Simulation summary

| crystal | symmetry | functional | remark | net magnetic moment [μB per formula unit] |
|---|---|---|---|---|
| Au<sub>5</sub>Fe | C2/m | DFT (r2SCAN) | other calculations of this phase find no net moment | 3.30 |
| ScCdCuS<sub>3</sub> | R3m | DFT (r2SCAN) | - | 0.00 |
| Mn<sub>2</sub>LaGe<sub>2</sub> | Fmmm | HSEsol | another spin order may be lower | 8.24 |
| NaBr<sub>2</sub>ClO<sub>2</sub> | C2 | DFT (r2SCAN) | - | 0.00 |
| BeB<sub>2</sub>C<sub>2</sub> | Pmmn | r2SCAN+rVV10 | - | 0.00 |
| Mn<sub>3</sub>K<sub>2</sub>Cs<sub>2</sub>O<sub>6</sub> | C2/m | PBE+U | - | 0.00 |
| KCsP<sub>2</sub> | P2<sub>1</sub>2<sub>1</sub>2<sub>1</sub> | r2SCAN+rVV10 | - | 0.00 |
| BN | Imm2 | DFT (r2SCAN) | - | 0.00 |
| LaB<sub>2</sub>C<sub>6</sub> | P6/mmm | DFT (r2SCAN) | - | 0.00 |
| VCr<sub>2</sub>Mg<sub>28</sub>CaO<sub>32</sub> | Fmm2 | hybrid DFT (HSE06) | the magnetic order is undecided | 5.00 |
| NaLi3(SO4)2 | C2/m | hybrid DFT (HSE06) | - | 0.00 |
| Sn<sub>4</sub>O<sub>7</sub> | P4<sub>2</sub>/m | DFT (r2SCAN) | - | 0.00 |
| SnK<sub>2</sub>Te<sub>3</sub> | P-1 | hybrid DFT (HSE06) | - | 0.00 |
| HfWFe2 | P4/mmm | RPBE | another spin order may be lower | 1.89 |
| RhBr3 | P63/mcm | r2SCAN+U+rVV10 | - | 0.00 |
| VSi<sub>3</sub>C<sub>4</sub> | Cm | r2SCAN+D3(BJ)-ATM | another spin order may be lower | 1.00 |